At the r2SCAN+rVV10 level, Sr2SbI in R-3m shows a volume of the unit cell (hexagonal axes) of 471.5 Å³ and a number of formula units Z of 3.

At the r2SCAN level, LaZn3Ga in I4mm, #107 shows a unit cell volume (10 atoms) of 194.1 Å³ and a volume per atom of 19.41 Å³.

According to SevenNet-0 (machine-learned potential), C3Si7 in Imm2, #44 has a cell volume of 270.2 Å³ and a number of formula units Z of 2.

At the r2SCAN+U level, FeF3 in C2, #5 shows a cell volume V (40 atoms) of 564.8 Å³.

According to PET-OMat-S (machine-learned potential), MnIr4CuGa2 in P4/mmm, #123 has a volume of the unit cell of 110.3 Å³ and a number of atoms in the cell of 8.

According to LDA, CsPbHBr2 in P4/mmm, #123 has a volume of the conventional unit cell (Z = 1) of 152.7 Å³.

At the r2SCAN level, Sc2TiFeRu4 in I41/amd, #141 shows a unit cell volume of 477.1 Å³ and a number of formula units Z of 4.

At the r2SCAN level, Al3MoSi2O10 in Pm, #6 shows a conventional cell volume (32 atoms) of 353.3 Å³.

According to r2SCAN, Hf2NbC3 in P-3m1, #164 has a conventional cell volume of 72.18 Å³ and a number of formula units Z of 1.

At the PET-OMAD-S (machine-learned potential) level, MoN in P63/mmc, #194 shows a volume of the conventional unit cell of 78.51 Å³ and a number of formula units Z of 4.

At the GFN1-xTB (tight binding) level, WNb2ReS8 in Pmm2, #25 (remark: doubtful: it relaxed to a cell whose proportions differ from the given one's by over 8%) shows a cell volume (Z = 1) of 193.1 Å³.

According to PBE, SiGe5N8 in Pm, #6 has a cell volume V of 176.1 Å³, a number of formula units Z of 1 and a volume per atom of 12.58 Å³.

According to r2SCAN+rVV10, sylvanite AgAuTe4 has a unit-cell volume of 340.3 Å³, a number of atoms in the cell of 12 and a volume per atom of 28.36 Å³.

At the PBE+D3 level, NaBrO3 in P213, #198 shows a cell volume V of 301.6 Å³ and a number of atoms in the cell of 20.

According to r2SCAN+rVV10, MgCrO4 in P21/c, #14 has a unit cell volume of 572.7 Å³, a number of atoms in the cell of 24 and a volume per atom of 23.86 Å³.

At the r2SCANh level, ZnBe2N2 in I4/mmm, #139 shows a volume of the conventional unit cell of 100.3 Å³ and a number of formula units Z of 2.

At the optB88-vdW level, Zr2SiGe in C2/m shows a cell volume of 154.0 Å³ and a number of formula units Z of 2.

According to r2SCAN, Tl4CaO3 in Cc has a unit cell volume of 816.3 Å³ and a number of atoms in the cell of 32.

At the r2SCAN level, Ca2CuGa in P21/m, #11 shows a conventional cell volume (8 atoms) of 201.4 Å³.

According to PET-OMat-S (machine-learned potential), Zr3Cu2 in I4/mmm, #139 has a volume of the conventional unit cell (Z = 2) of 185.8 Å³.

At the PBE level, Ga2AlSb3 in P3m1, #156 shows a conventional cell volume of 180.1 Å³ and a number of atoms in the cell of 6.

According to PBEsol, CoNiMn2 in P-6m2, #187 has a conventional cell volume of 81.21 Å³, a number of atoms in the cell of 8 and a volume per atom of 10.15 Å³.

At the PBEsol level, hexagonal diamond Sn shows a unit-cell volume of 139.5 Å³ and a number of atoms in the cell of 4.

At the PBE level, MoH in P42/mmc, #131 shows a cell volume V (4 atoms) of 38.00 Å³.